r2SCAN+rVV10 gives MnTaTe4 (C2/m, No. 12) an energy above hull of 40 meV/atom, a cohesive energy of 4.02 eV/atom, a states at Fermi level of 0.37 per eV per atom, an unenhanced Sommerfeld coefficient of 5.28 mJ/(mol K²), a density of 7.43 g/cm³ and a formation energy with spin-orbit coupling of -0.382 eV/atom.